r²SCAN run on Ca₂Pt₈P (calcium platinum phosphide) (Amm2) finished: DOS(E_F) (with SOC) = 0.43 per eV per atom, E_coh (SOC) = 5.18 eV per atom
r2SCAN+U run on CuMnAm₂O₆ (copper manganese americium oxide) (P2₁/c) finished: DOS(E_F) (with SOC) = 0.55 per eV per atom